DFT results

- Ni<sub>3</sub>CoO<sub>4</sub> (Cmmm, No. 65): PET-OMat-S (machine-learned potential) unit cell volume 152.6 Å³, number of atoms in the cell 16
- zirconium titanate (ZrTiO<sub>4</sub>) (P2/c, No. 13): SevenNet-0 (machine-learned potential) volume of the conventional unit cell (12 atoms) 159.9 Å³, volume per atom 13.32 Å³